First-principles data

Within dielectric-dependent PBE0, an a-Si0.8Ta0.2O1.28N0.55/GaN stack (remark: a learned potential made the glass) is found to have a computed insulator gap of 5.947 eV. Within dielectric-dependent PBE0, an a-Y0.6Zn0.4O1.3/GaN stack (remark: a learned potential made the glass) is found to have a computed insulator gap of 4.768 eV. an a-Al2Mg2O5/1L-MoTe2 stack was studied in dielectric-dependent PBE0 (remark: a learned potential made the glass; this method failed its lab check), where its computed insulator gap equals 6.593 eV. an a-La0.7Si0.3ON0.43/GaN stack was studied in dielectric-dependent PBE0 (remark: a learned potential made the glass), where its computed insulator gap equals 4.089 eV. amorphous Sc0.7Zr0.3O1.2N0.3 on GaN was studied in dielectric-dependent PBE0 (remark: a learned potential made the glass), where its computed insulator gap equals 4.365 eV. Within dielectric-dependent PBE0, amorphous Al0.5Sc0.5O1.09N0.27 on GaN (remark: a learned potential made the glass) is found to have a computed insulator gap of 5.043 eV. an a-Al2Zr2O7/1L-WSe2 stack was studied in dielectric-dependent PBE0 (remark: a learned potential made the glass; this method failed its lab check), where its computed insulator gap equals 6.333 eV. Within dielectric-dependent PBE0, an a-Ga2O3/In2AsP stack (remark: a learned potential made the glass; this method failed its lab check) is found to have a computed insulator gap of 4.686 eV.